First-principles data

Ag2MgSiTe4 (I-42m)
functional: r²SCAN, harmonic
lowest optical phonon at Γ (negative if imaginary) by r2SCAN: 34 cm⁻¹
highest phonon at Γ without the LO shift by r2SCAN: 350 cm⁻¹
lowest phonon among the waves that double the cell (negative if imaginary) by r2SCAN: 23 cm⁻¹
most imaginary phonon (negative, or 0 if there is none) by r2SCAN: 0 cm⁻¹
top of the phonon spectrum by r2SCAN: 362 cm⁻¹
mean phonon frequency by r2SCAN: 136 cm⁻¹

HfGaSb (Fdd2), element: Sb
functional: r²SCAN+rVV10, harmonic
lowest optical phonon at Γ (negative if imaginary) by r2SCAN: 76 cm⁻¹
highest phonon at Γ without the LO shift by r2SCAN: 216 cm⁻¹
lowest phonon among the waves that double the cell (negative if imaginary) by r2SCAN: 58 cm⁻¹
most imaginary phonon (negative, or 0 if there is none) by r2SCAN: 0 cm⁻¹
top of the phonon spectrum by r2SCAN: 216 cm⁻¹
mean phonon frequency by r2SCAN: 131 cm⁻¹

Ba8Zr3Sb4O24 (I4/mmm)
functional: r²SCAN, harmonic
lowest optical phonon at Γ (negative if imaginary) by r2SCAN: 71 cm⁻¹
highest phonon at Γ without the LO shift by r2SCAN: 795 cm⁻¹
lowest phonon among the waves that double the cell (negative if imaginary) by r2SCAN: 58 cm⁻¹
most imaginary phonon (negative, or 0 if there is none) by r2SCAN: 0 cm⁻¹
top of the phonon spectrum by r2SCAN: 800 cm⁻¹
mean phonon frequency by r2SCAN: 306 cm⁻¹

KAuSe (Cmcm)
functional: r²SCAN+rVV10, harmonic
lowest optical phonon at Γ (negative if imaginary) by r2SCAN: 24 cm⁻¹
highest phonon at Γ without the LO shift by r2SCAN: 235 cm⁻¹
lowest phonon among the waves that double the cell (negative if imaginary) by r2SCAN: -6 cm⁻¹
top of the phonon spectrum by r2SCAN: 246 cm⁻¹

Pb4Ti2Sb2O13 (Imm2)
functional: r²SCAN+rVV10, harmonic
lowest optical phonon at Γ (negative if imaginary) by r2SCAN: -103 cm⁻¹
highest phonon at Γ without the LO shift by r2SCAN: 785 cm⁻¹
lowest phonon among the waves that double the cell (negative if imaginary) by r2SCAN: -93 cm⁻¹
most imaginary phonon (negative, or 0 if there is none) by r2SCAN: -103 cm⁻¹
top of the phonon spectrum by r2SCAN: 802 cm⁻¹

LiTiO2 (I4_1/amd)
functional: r²SCAN, harmonic
lowest optical phonon at Γ (negative if imaginary) by r2SCAN: 133 cm⁻¹
highest phonon at Γ without the LO shift by r2SCAN: 524 cm⁻¹
lowest phonon among the waves that double the cell (negative if imaginary) by r2SCAN: 47 cm⁻¹
most imaginary phonon (negative, or 0 if there is none) by r2SCAN: 0 cm⁻¹
top of the phonon spectrum by r2SCAN: 582 cm⁻¹
mean phonon frequency by r2SCAN: 387 cm⁻¹

CsGaTe2 (I4/mcm)
functional: r²SCAN+rVV10, harmonic
lowest optical phonon at Γ (negative if imaginary) by r2SCAN: 44 cm⁻¹
highest phonon at Γ without the LO shift by r2SCAN: 225 cm⁻¹
lowest phonon among the waves that double the cell (negative if imaginary) by r2SCAN: 27 cm⁻¹
most imaginary phonon (negative, or 0 if there is none) by r2SCAN: 0 cm⁻¹
top of the phonon spectrum by r2SCAN: 227 cm⁻¹
mean phonon frequency by r2SCAN: 103 cm⁻¹

AgInS2 (R3m), element: Ag
functional: r²SCAN+rVV10, harmonic
lowest optical phonon at Γ (negative if imaginary) by r2SCAN: 15 cm⁻¹
highest phonon at Γ without the LO shift by r2SCAN: 345 cm⁻¹
lowest phonon among the waves that double the cell (negative if imaginary) by r2SCAN: -8 cm⁻¹
most imaginary phonon (negative, or 0 if there is none) by r2SCAN: -12 cm⁻¹
top of the phonon spectrum by r2SCAN: 355 cm⁻¹